Calculated properties

According to DFT (PBEsol), MgPd5Al4 [P4/mmm, No. 123] has a unit cell volume of 144.2 Å³ and a number of atoms in the cell of 10.

At the r2SCAN meta-GGA level, Cr7Si [Pm-3, No. 200] shows a unit cell volume of 90.38 Å³ and a number of atoms in the cell of 8.

According to DFT (PBEsol), CoCuAl5 [Cm, No. 8] has a unit cell volume (Z = 2) of 196.2 Å³.

At the HSEsol level, LiLaCdTeO6 [Pc] shows a unit cell volume (Z = 2) of 238.0 Å³.

According to r2SCAN+rVV10, WTe2 [Pnma, No. 62] has a unit cell volume (Z = 4) of 316.3 Å³.

At the r2SCAN+D3(BJ) level, BaSrSe2O6 [R-3, No. 148] shows a unit cell volume (hexagonal axes) of 530.2 Å³ and a number of formula units Z of 3.

According to r2SCAN+U, Zn2Mo3O8 [P63mc, No. 186] has a unit cell volume of 286.0 Å³ and a number of atoms in the cell of 26.

At the r2SCAN meta-GGA level, defect pyrochlore TlNbO3 shows a unit cell volume of 1215 Å³, a number of atoms in the cell of 80 and a volume per atom of 15.19 Å³.

According to DFT (PBEsol), TiOF [P41212] has a unit cell volume (12 atoms) of 135.7 Å³ and a volume per atom of 11.31 Å³.

According to PET-OMat-S (machine-learned potential), InVC2 [P63mc] has a unit cell volume (8 atoms) of 112.5 Å³.

According to PET-OMat-S (machine-learned potential), TiMg [R-3m, No. 166] has a unit cell volume (hexagonal axes, Z = 3) of 114.8 Å³.

According to DFT (PBEsol), Ta3Ge [Cmcm, No. 63] has a unit cell volume (16 atoms) of 273.8 Å³.

At the DFT (PBEsol) level, TaTiNb2Zn12 [I4/mmm, No. 139] shows a unit cell volume (32 atoms) of 463.6 Å³ and a volume per atom of 14.49 Å³.

At the DFT (PBEsol) level, RbVBr3 [P63/mmc, No. 194] (remark: doubtful: the run may have ended in a false, metastable or unconverged electronic or spin state) shows a unit cell volume of 274.5 Å³ and a number of atoms in the cell of 10.

According to r2SCAN meta-GGA, MgMnNi4Au2N2 [I4/mmm, No. 139] (remark: not the ground state) has a unit cell volume of 235.0 Å³ and a number of atoms in the cell of 20.

According to r2SCAN+U, Y2MnFeO6 [P21/c, No. 14] has a unit cell volume (Z = 2) of 226.0 Å³.